[PET-OMAD-S (machine-learned potential)] Zr3Si3N8 in R-3m: unit cell volume (hexagonal axes, Z = 3) = 454.8 Å³, volume per atom = 10.83 Å³
[r²SCAN+rVV10] RbRuBrF5 in Amm2: unit cell volume = 315.4 Å³, number of formula units Z = 2, volume per atom = 19.71 Å³
[HSE06 hybrid DFT] Ti2HfNi in P4/mmm: volume of the conventional unit cell = 65.61 Å³, number of formula units Z = 1
[rev-vdW-DF2] Sn4TiSe8Te2 in P3m1: cell volume = 397.9 Å³, number of atoms in the cell = 15
[BLYP] TaNbW6 in Cmmm: cell volume V (16 atoms) = 274.4 Å³
[PET-OMat-S (machine-learned potential)] Si6GeC5 in Cm: volume of the unit cell = 295.6 Å³, number of atoms in the cell = 24
[r²SCAN+SOC] Au2HgSiS2Se2 in Fmm2: unit-cell volume (32 atoms) = 755.5 Å³
[r²SCAN+rVV10] vacancy-ordered double perovskite K2TiCl6: volume of the unit cell (Z = 4) = 908.3 Å³
[r2SCAN meta-GGA] La3N2S in P-3m1: conventional cell volume = 124.5 Å³, number of atoms in the cell = 6
[r²SCAN+rVV10] CsKCu4Si2 in P63/mmc: cell volume V = 360.5 Å³, number of formula units Z = 2, volume per atom = 22.53 Å³
[r2SCAN meta-GGA] Er3Ru2Ge2Si in Cmcm: cell volume V = 616.3 Å³, number of formula units Z = 4
[PET-MAD-S 1.6 (machine-learned potential)] K4CdAs2 in R-3m: unit cell volume (hexagonal axes) = 806.3 Å³, number of atoms in the cell = 21
[r2SCAN meta-GGA] Rb2LiTc2O8 in C2: volume of the conventional unit cell = 449.8 Å³, number of formula units Z = 2
[r2SCAN meta-GGA] LuCuAl in Imma: conventional cell volume = 208.3 Å³, number of atoms in the cell = 12
[GFN1-xTB (tight binding)] IrCo3Si4 in R3: unit cell volume (hexagonal axes) = 296.5 Å³, number of formula units Z = 3
[PET-OMAD-S (machine-learned potential)] Li3NbO4 in I4/mmm: unit cell volume (Z = 2) = 141.6 Å³
[SevenNet-l3i5 (machine-learned potential)] Zr4Cr3N7 in C2/m: unit cell volume (Z = 2) = 305.6 Å³
[vdW-DF-cx] CuNbO3 in C2/m: volume of the conventional unit cell (Z = 8) = 545.2 Å³, volume per atom = 13.63 Å³
[PET-OMAD-S (machine-learned potential)] NaZn3 in Pm-3m: conventional cell volume (Z = 1) = 67.01 Å³, volume per atom = 16.75 Å³
[r²SCAN-L] MgAs2O6 in P-31m: volume of the unit cell = 90.50 Å³, number of formula units Z = 1, volume per atom = 10.06 Å³
[DFT (PBEsol)] Sc2Hf3Co2 in P-1: unit cell volume = 129.5 Å³, number of formula units Z = 1
[DFT-LDA] CsCl-type TlI in Pm-3m: unit cell volume (2 atoms) = 68.69 Å³
[HSE06 hybrid DFT] Cr2Ag2SbS6 in C2/m: unit cell volume (22 atoms) = 502.4 Å³
[MACE-MPA-0 (machine-learned potential)] SiGe3O8 in P1: volume of the conventional unit cell = 201.1 Å³, number of formula units Z = 1, volume per atom = 16.76 Å³